Simulation summary

When rock-salt GaN (Fm-3m) is calculated with r2SCAN+rVV10, the magnetic moment is 0.00 μ_B/atom.
We ran r²SCAN on RbHfF5 (Cmce) and found that its magnetic moment is 0.00 μ_B/atom.
When Mo2GaC MAX phase (P63/mmc) is calculated with r²SCAN, the magnetic moment is 0.00 μ_B/atom.
When Ru₃B₄ (P6₃/mmc) is calculated with r²SCAN, the magnetic moment is 0.00 μ_B/atom.
When ThAu₂Ge₂ (I4/mmm) is calculated with r²SCAN, the magnetic moment is 0.00 μ_B/atom.
We ran r²SCAN on TiFeBe₄ (P3̄m1) and found that its magnetic moment is 0.14 μ_B/atom.
We ran r²SCAN on LaSbO₂Se (I4mm) and found that its magnetic moment is 0.00 μ_B/atom.
We ran r²SCAN on RbRuO₂ (I4̄2d) and found that its magnetic moment is 0.00 μ_B/atom.
We ran rev-vdW-DF2 on CsCu2S2 (Pnnm) and found that its magnetic moment is 0.00 μ_B/atom.
We ran r²SCAN on HfTa₄C₅ (R3̄m) and found that its magnetic moment is 0.00 μ_B/atom.
We ran r2SCAN+rVV10 on Cs₃Y₂Br₉ (P3̄m1) and found that its magnetic moment is 0.00 μ_B/atom.
When LiBCl4 (I-4) is calculated with r²SCAN, the magnetic moment is 0.00 μ_B/atom.
When Lu₂Rh₁₇ (R3̄m) is calculated with r²SCAN, the magnetic moment is 0.22 μ_B/atom.
When MgCrVO₄ (Imma) is calculated with r2SCAN+U, the magnetic moment is 0.14 μ_B/atom.
When UAlSi (P-6m2) is calculated with r²SCAN, the magnetic moment is 0.00 μ_B/atom.
When rock-salt NiO is calculated with HSE06, the magnetic moment is 0.00 μ_B/atom.
We ran r2SCAN+D4 on Hg₂(HF₂)F·2H₂O (Cmmm) and found that its magnetic moment is 0.00 μ_B/atom.
When Y₃Pt₂Ge₂Sb (Cmcm) is calculated with r²SCAN, the magnetic moment is 0.00 μ_B/atom.
We ran r2SCAN+U+rVV10 on Rb2VBr6 (I4/mmm) (remark: the magnetic order is undecided) and found that its magnetic moment is 0.11 μ_B/atom.
When rock-salt ScC is calculated with r²SCAN, the magnetic moment is 0.00 μ_B/atom.
When Ca₂P₂Se₆ (P2₁/c) is calculated with r2SCAN+rVV10, the magnetic moment is 0.00 μ_B/atom.
When rock-salt LiI is calculated with r²SCAN, the magnetic moment is 0.00 μ_B/atom.
When Ba₁₀Tb₆O₁₅I₈ (Pmmm) is calculated with r2SCAN+rVV10 (remark: 4f moments left out), the magnetic moment is 0.00 μ_B/atom.
We ran r2SCAN+rVV10 on HgZnAsO₄ (P1̄) and found that its magnetic moment is 0.00 μ_B/atom.
We ran r2SCAN+rVV10 on Pb3ScF9 (R-3) and found that its magnetic moment is 0.00 μ_B/atom.
We ran HSE06 on Zn₃SiO₅ (P1) and found that its magnetic moment is 0.00 μ_B/atom.
When Rb2GeBr2Cl2 (Fmm2) is calculated with r2SCAN+rVV10, the magnetic moment is 0.00 μ_B/atom.
We ran r²SCAN on CaIrIn₄ (Pmma) and found that its magnetic moment is 0.00 μ_B/atom.
We ran r2SCAN+rVV10 on Hg2GeTe4 (I-4) and found that its magnetic moment is 0.00 μ_B/atom.
We ran r²SCAN on NaAgI2 (P3m1) and found that its magnetic moment is 0.00 μ_B/atom.
When KNaSO4 (P3m1) is calculated with HSE06, the magnetic moment is 0.00 μ_B/atom.
We ran r²SCAN on Pd₂CuGa (I4/mmm) and found that its magnetic moment is 0.00 μ_B/atom.